CaAl2O4 (calcium aluminum oxide) in P2_1/m, (010) surface, 7.5 Å thick film
functional: PBEsol
surface ionisation energy: 5.47 eV